First-principles data

GGA-PBEsol gives tetragonal Au₁₂MoCr₂ in I4/m, #87 a unit-cell parameter a of 6.413 Å, a unit-cell parameter c of 12.01 Å, a density ρ of 17.24 g/cm^3 and an average nearest-neighbour interatomic distance of 2.808 Å.
TASK predicts that tetragonal Au₂BaO₂ in I4/mmm, #139 has a theoretical smallest vertical gap minus fundamental gap at the TASK level of 0.27 eV.
r²SCAN+U predicts that trigonal V₂MnBaO₈ in P3̄, #147 has a stiffness coefficient c11 of 81.1 GPa, a stiffness coefficient c12 of -0.7 GPa, a stiffness coefficient c13 of 31.4 GPa, a stiffness coefficient c33 of 90.2 GPa, a stiffness coefficient c44 of 45.1 GPa and a stiffness coefficient c14 of 5.9 GPa.
r²SCAN+rVV10 predicts that cubic Hg₄Sb₂ONF₁₂ in F4̄3m, #216 has a bulk modulus B0 of 69 GPa.
r²SCAN with HSE06 band edges gives a substitutional C impurity at the Bi site in antiperovskite BiCa₃N a N_unpaired (q = 0) of 1 and a N_unpaired (q = -1) of 0.00.
r²SCAN gives a (001) slab of tetragonal AlGa₃P₄ in I4̄2m, #121 (terminated by a half-occupied layer of Ga, with 2 P beneath, from the bulk band edges) an E_vac − E_CBM of 3.34 eV.
r²SCAN gives ScCoRu in P4122 a magnetization M of 0.50 μB/atom.
r²SCAN gives BaMgMo2O8 in P-3m1 an ab-plane effective electron mass of 4.7 m_0 and an effective mass of electrons along the crystallographic c axis of 12 m_0.
r²SCAN + SOC gives orthorhombic Rh₄CrMo in Amm2, #38 a MAE/V of 0.34 MJ/m³ and a magneto-crystalline anisotropy energy E_MCA of 0.17 meV per magnetic atom.
r²SCAN predicts that monoclinic La₄CS₃ in P2/c, #13 has an ε′(633 nm) of 2.7 and an imaginary part of the dielectric function at 633 nm of 3.4.
r²SCAN predicts that tetragonal Ir₈W in I4/mmm, #139 has a worst-axis ρ0λ of 9.34 ×10⁻¹⁶ Ω m².
PET-MAD-S 1.6 (machine-learned potential) gives PbCd4SeTe4 in I4/mmm a bulk modulus B0 of 49 GPa.
r²SCAN with HSE06 band edges predicts that the interface between Tc₃Mo and Al₂O₃ (remark: a learned potential made the glass; doubtful) has an EF − Ev at the interface of 4.207 eV.
r²SCAN+rVV10 predicts that tetragonal Zn₃HgTe₄ in I4̄2m, #121 has a hydrostatic charge constant (dh) of 0.0 pC/N, a maximum shear-mode piezoelectric charge coefficient of 1.0 pC/N and a maximum thickness-shear mode (TSM) coupling k² of 0.0 %.
r²SCAN+U+rVV10 gives monoclinic Mn₂I₃Br₃ in Pm, #6 a theoretical electronic band gap Eg with SOC included of 0.00 eV.
HSE gives tetragonal Ca₂Rb₂SbP in P4mm, #99 a theoretical band gap of 2.20 eV.
r²SCAN+rVV10 predicts that CsCdP in I41/acd has a bulk modulus B0 of 28 GPa.
r²SCAN+rVV10 predicts that Y4GeTe3 in Cmmm has a bulk modulus B0 of 67 GPa.
CAM-B3LYP gives orthorhombic BH₃S in Pmc2₁, #26 a theoretical widest DOS gap near the Fermi level EF of 9.246 eV and a theoretical energy of the lowest unoccupied state relative to the highest occupied state of 9.246 eV.
HSE predicts that monoclinic Ti₂AmO₆ in C2/m, #12 has a theoretical band gap of 2.68 eV.
r²SCAN gives rhombohedral ZnAu₂NiSc₄ in R3̄m, #166 a worst-axis ρ0λ of 14.0 ×10⁻¹⁶ Ω m².
r²SCAN predicts that tetragonal Ga₂RhHf₂ in P4/mbm, #127 has a Vzz at the Hf nucleus of -14.0 ×10²¹ V/m², an asymmetry parameter of the electric field gradient at Hf of 0.36, a Hf quadrupolar coupling constant CQ (absolute value) of 1140 MHz, a highest pure quadrupole resonance frequency of hafnium of 241 MHz, a Vzz at the Rh nucleus of 2.70 ×10²¹ V/m² and an asymmetry parameter of the electric field gradient at Rh of 0.00.
mBEEF gives orthorhombic Ni₅Ta in Cmmm, #65 (biaxially strained by -0.75% in the (001) plane) a near-Fermi-level density of states (DOS, window half-width ≈ 0.2 eV) of 0.827 states/eV per atom.
r²SCAN with HSE06 band edges predicts that a H interstitial defect in cassiterite (tin dioxide) has a (+1/0) charge transition level below the CBM of 0.02 eV.